Ti5TaCo6 (space group Cmmm); EAM (force field); unit cell volume 339.6 Å³; number of atoms in the cell 24; volume per atom 14.15 Å³